Simulation summary

r²SCAN run on InNbO3 (Pbca, #61) finished: magnetic moment per formula unit = 0.00 μB
HSE06 run on ZnMnF6 (P312) (remark: another spin order may be lower) finished: magnetic moment per formula unit = 3.00 μB
r²SCAN run on ThOs4B4 (P42/n) finished: magnetic moment per formula unit = 0.00 μB
revTPSS run on Mn3Be (Pm-3n, #223) finished: magnetic moment per formula unit = 0.00 μB